First-principles data

CsCoCl3·2H2O [No. 54]
functional: r2SCAN+U
average Bader volume per Cs atom: 37.3 Å3
average Bader volume per Co atom: 10.3 Å3
average Bader volume per O atom: 17.6 Å3
average Bader volume per H atom: 2.1 Å3
average Bader volume per Cl atom: 30.5 Å3

kyanite (Al2SiO5) [No. 2], Al-on-Si antisite defect, Wyckoff position 2i (0.31, 0.29, 0.67)
functional: DD-RSH-CAM
remark: further charges may be stable
charge-state transition level (0/-) referenced to the VBM: 2.79 eV
charge-state transition level (0/-) under the CBM: 7.20 eV

rubidium cerium plutonium telluride (Rb3Ce2PuTe6) [No. 12]
functional: DFT-HSE06
calculated minimum direct band gap: 2.18 eV

intermetallic V6WRe [No. 123]
functional: DFT-r2SCAN
DOS at EF: 1.12 per eV per atom